{"compound": "Mo₂N₅Y", "space_group": "Pmmn", "method": "r²SCAN", "states at Fermi level [per eV per atom]": 0.008}